Calculations on holes in the valence band of bismuth copper oxyselenide (P4/nmm) with HSE06+SOC yield a S (300 K, doping 1e+18 cm⁻³) of 652 uV/K, a S (300 K, doping 1e+19 cm⁻³) of 454 uV/K, a S (300 K, doping 1e+20 cm⁻³) of 264 uV/K and a S (300 K, doping 1e+21 cm⁻³) of 104 uV/K.
Calculations on conduction electrons in triclinic magnesium pyrovanadate with r2SCAN+SOC (remark: The electrons are so heavy that they may hop rather than move in bands, which the calculation assumes) yield a S (300 K, doping 1e+18 cm⁻³) of -734 uV/K, a S (300 K, doping 1e+19 cm⁻³) of -535 uV/K, a S (300 K, doping 1e+20 cm⁻³) of -337 uV/K and a S (300 K, doping 1e+21 cm⁻³) of -141 uV/K.